Calculated properties

crystal & space group & case & method & result \\
\hline
Mn7Ga3Al2 & P4/mmm & - & r²SCAN & theoretical density 6.42 g/cm3; decomposition energy (negative if stable) 22 meV atom⁻¹; atomisation energy per atom 3.42 eV atom⁻¹; density of states at the Fermi energy 0.55 per eV per atom \\
LiCo2SbSe4 & I-42m & -1% (001) biaxial strain & r²SCAN & unit-cell parameter a 5.407 Å; c 12.08 Å; theoretical density 5.290 g/cm3; mean NN distance 2.360 Å; smallest first-neighbour distance of antimony 2.711 Å; first-shell Sb bond distance (max.) 2.711 Å \\
Ruddlesden–Popper Ba3Zr2O7 & - & point defect H(i) & r2SCAN with HSE06 band edges & (+/-) defect level above the top of the valence band 3.29 eV; (+/-) defect level below the bottom of the conduction band 1.39 eV \\
film of Cd(0001) on fluorite-type CdF2(111) & - & - & r2SCAN+rVV10 with HSE06 band edges & electron barrier height 0.23 eV \\
Ni14CuIn & Amm2 & - & r²SCAN & bare plasma frequency ωpl 5.10 eV; square root of the mean-square Fermi velocity 3.18 ×10⁵ m/s; ρ0λ product 8.42 ×10⁻¹⁶ Ω m²; lowest plasma frequency ωp 4.83 eV; Drude plasma energy (maximum over directions) 5.28 eV; resistivity × MFP along the best axis 7.15 ×10⁻¹⁶ Ω m² \\
Ti4CrIn3 & P4/mmm & - & r²SCAN & interband ε2 at 0.5 eV 40; interband ε2 at 0.75 eV 31; interband ε2 at 1 eV 26; interband ε2 at 1.25 eV 26; interband ε2 at 1.5 eV 28; interband ε2 at 2 eV 20 \\
Pt4CuB2 & P-3m1 & - & r²SCAN & volume per atom 12.7 Å3/atom \\
Y4Pd3Cu & Pmm2 & - & r2SCAN+D3(BJ) & DOS within ~0.4 eV of EF 0.636 states/eV per atom \\
CsNaIrCl6 & P312 & - & r2SCAN+rVV10 shifted to the HSE06 gap & refractive index n (λ → ∞) 1.84; ε∞ 3.37; refractive index n (λ = 589 nm) 1.80; long-wavelength Δn 0.105; birefringence (λ = 589 nm) 0.157; threshold energy for direct absorption of 1 per micrometer 1.48 eV \\
C6H2N2S2 & P-1 & - & r2SCAN+rVV10 shifted to the HSE06 gap & threshold energy for direct absorption of 1 per micrometer 3.01 eV; computed absorption onset relative to the band gap 0.11 eV; threshold energy for direct absorption of 10 per micrometer 3.19 eV; α_dir(589 nm) 0.00 per μm; maximum theoretical PV efficiency for a 0.5-micrometer-thick absorber (direct absorption only) 4.3 % \\
Sc4Mg3Co2 & P2/m & - & r²SCAN & ΔEf -0.12 eV atom⁻¹ \\
Cd3Sb2S4Te2 & R-3m & - & r2SCAN+rVV10 & lowest zone-center optical phonon frequency (negative if imaginary) 24.25 1/cm \\